Simulation summary

DFT-HSE06 run on Cs7Li5As28 (Fd-3m) finished: unit cell volume = 13290 Å³, number of formula units Z = 8
DFT-PBEsol run on In2Ge2Te7 (Fd-3m) finished: unit cell volume (Z = 8) = 2726 Å³, volume per atom = 30.97 Å³
DFT-r2SCAN run on CaCrF6 (R-3m) finished: unit cell volume (hexagonal axes, Z = 3) = 277.4 Å³
AM05 run on δ′-NbN (P63/mmc) finished: unit cell volume = 41.61 Å³, number of formula units Z = 2
DFT-r2SCAN run on InGeSi (Cmcm) finished: unit cell volume = 3607 Å³, number of atoms in the cell = 156
DFT-r2SCAN run on beta-TaRu finished: unit cell volume (Z = 1) = 31.53 Å³
PET-OMAD-S (machine-learned potential) run on TiSF2 (P4/mmm) finished: unit cell volume (4 atoms) = 69.57 Å³
DFT (LDA) run on NiAl2 (Fm-3m) finished: unit cell volume = 174.2 Å³, number of atoms in the cell = 12
r²SCAN+rVV10 run on W2B3 (R-3m) finished: unit cell volume (hexagonal axes, Z = 3) = 152.1 Å³, volume per atom = 10.14 Å³
DFT (LDA) run on TiCoSi (Pnma) finished: unit cell volume = 148.5 Å³, number of atoms in the cell = 12
DFT-r2SCAN run on ZrCoNi4 (P6_3mc) finished: unit cell volume = 148.8 Å³, number of formula units Z = 2, volume per atom = 12.40 Å³
DFT-PBEsol run on spinel MgAl2Se4 finished: unit cell volume (56 atoms) = 1235 Å³
r²SCAN+U run on CaBiO2Cl (P21/m) finished: unit cell volume (Z = 2) = 198.2 Å³
DFT-r2SCAN run on Sr2Al (I4/mmm) finished: unit cell volume (Z = 2) = 233.6 Å³
DFT-PBEsol run on InGaO3 (C2/m) finished: unit cell volume = 231.0 Å³, number of atoms in the cell = 20
DFT-r2SCAN run on LaAu4Zn (F-43m) finished: unit cell volume = 492.3 Å³, number of formula units Z = 4
DFT (LDA) run on InGe (F-43m) finished: unit cell volume (8 atoms) = 219.3 Å³
LAK run on ZnZr (P-3m1) finished: unit cell volume (Z = 2) = 84.21 Å³
DFT-PBEsol run on MgIn2Se2Te2 (C2) finished: unit cell volume (14 atoms) = 438.5 Å³
PET-OMAD-S (machine-learned potential) run on Li2Mg (I4/mmm) finished: unit cell volume (6 atoms) = 118.8 Å³
DFT-r2SCAN run on Th2TlH4 (I4/mcm) finished: unit cell volume = 399.0 Å³, number of atoms in the cell = 28
DFT (LDA) run on CsCl-type CoFe finished: unit cell volume = 21.10 Å³, number of atoms in the cell = 2
DFT-r2SCAN run on Cu2CdSiSe4 (Ama2) finished: unit cell volume (32 atoms) = 731.2 Å³
MACE-MPA-0 (machine-learned potential) run on Cs2InBiI6 (Fm-3m) finished: unit cell volume = 2092 Å³, number of formula units Z = 4